Ti2CoCu in I4/mmm by PET-OMat-S (machine-learned potential) -> formation energy from the elements -0.1 eV per atom
β-W(110) grown on trigonal Mg3Nb6O11(11-20) by r2SCAN+rVV10 (remark: this method failed a lab check: work of separation) -> interface separation energy 3.00 J/m²